First-principles data

[optB88-vdW] NaCl-type SnS: unit cell volume (Z = 4) = 207.8 Å³, volume per atom = 25.97 Å³